orthorhombic Ag₂Ga₁₀Sn (No. 69) was studied in DFT-r2SCAN, where its Bader partial charge averaged over Ag sites equals -0.22 e, its Bader partial charge averaged over Ga sites equals 0.03 e and its Bader partial charge averaged over Sn sites equals 0.16 e. A neutral N-site vacancy in cubic ordered Hf₀.₇₅Ti₀.₂₅N (No. 221) (3d position, fractional coordinates 0.5, 0, 0, N-rich chemical potential) was studied in DFT-r2SCAN, where its energy of formation equals 3.33 eV. Within HSE06+D3, orthorhombic sulfur(IV) oxide (SO₂) (No. 41) (under an applied pressure of 2 GPa) is found to have a calculated direct gap Eg,dir of 4.991 eV and a harmonic average of the effective mass of holes over crystal directions of 1.609 mₑ. Within vdW-DF-cx, orthorhombic ScAgHfSe₄ (No. 74) is found to have a harmonic average of the effective mass of holes over crystal directions of 0.278 mₑ. Within DFT-r2SCAN, rhombohedral MnV₃Se₆ (No. 146) is found to have a K0 of 79 GPa. C3IN (P21/m) (at 1.5 GPa) was studied in HSE06+D3, where its lowest optical phonon frequency at Γ (imaginary shown as negative) equals 37.26 cm^-1. Within DFT-r2SCAN, Ca2MnGaSe5 (Cmc21) is found to have an occupation n_3d per Mn atom of 5.3, a mean energy of the filled manganese 3d states measured from the Fermi level of -3.30 eV, an occupation n_4s per Ga atom of 1.0, a mean energy of the filled gallium 4s states measured from the Fermi level of -7.86 eV, an occupation n_4p per Ga atom of 1.8 and an occupation n_4p per Se atom of 4.9. Within PBEsol, from the Fermi surface, Nd2BiO2 (I4/mmm) is found to have an average plasma frequency ωp of 4.29 eV.